Computed values

We ran HSE on MnSn2O6 [P42/mnm, no. 136] and found that its computed least direct gap is 2.92 eV and its computed band gap with spin-orbit coupling is 2.44 eV. When amorphous Hf0.7Ba0.18Ti0.12O1.82 is calculated with r2SCAN+rVV10 (remark: a learned potential made the glass), the harmonic heat capacity (100 K) is 0.132 J/(g K), the harmonic heat capacity (150 K) is 0.190 J/(g K), the harmonic heat capacity (200 K) is 0.235 J/(g K), the harmonic heat capacity (250 K) is 0.269 J/(g K), the harmonic heat capacity (300 K) is 0.293 J/(g K) and the harmonic heat capacity (400 K) is 0.325 J/(g K). When Mg2Au3Zn [P4/mmm] is calculated with r²SCAN, the elastic constant (C11) is 121 GPa, the elastic constant (C12) is 97.6 GPa, the elastic constant (C13) is 93.7 GPa, the elastic constant (C33) is 121 GPa, the elastic constant (C44) is 55.5 GPa and the elastic constant (C66) is 57.2 GPa. We ran r2SCAN+U on Rb2Ni3F8 [C2/m, no. 12] and found that its mean electron mass is 20.00 electron masses. When Mg2HfIn3 [Cmmm, no. 65] is calculated with r²SCAN, the states at the Fermi level per eV per atom of its element (Hf 5d) is 0.82, the states at the Fermi level per eV per atom of its element (In 5s) is 0.049 and the states at the Fermi level per eV per atom of its element (In 5p) is 0.23. When LaCoSi3 [I4mm, no. 107] is calculated with PBEsol+DMFT at 600 K with a fixed double counting, the magnetic ions' share of the states at the poorer edge of the gap by DMFT, taken as 0 if there is no gap or a wide band sets it is 0.00 %. We ran HSE on Y4TiP5 [I4/m, no. 87] and found that its computed band gap is 0.00 eV. When cubic perovskite RbMnCl3 is calculated with r2SCAN+U, the energy above hull is 0.0 meV/atom and the density is 3.14 g/cm³. Experimentally, RbMnCl3 (hexagonal, hexagonal BaTiO3 type, P63/mmc) has a density of 3.1 g/cm³ (immersion).